NH5VSe2O7 in P21/m
functional: r2SCAN+U
ΘCW: -7.7 K

Ca3Fe6Sn2O16 in Pm
functional: DFT (r2SCAN)
ΘCW: -480 K

NaMg2VF8 in Cmmm
functional: r2SCAN+U
ΘCW: 0.28 K

AgNiF4 in Cmmm
functional: DFT (r2SCAN)
ΘCW: -199 K

SrCa2MnCl8 in P2/m
functional: r2SCAN+U+rVV10
ΘCW: -1.1 K

NiAlIO6 in P42nm
functional: DFT (r2SCAN)
ΘCW: -41 K

FeZrF6 in P-1
functional: r2SCAN+U
ΘCW: -4.7 K

Pb2VO(AsO4)2 in P21/c
functional: r2SCAN+U
ΘCW: 5.5 K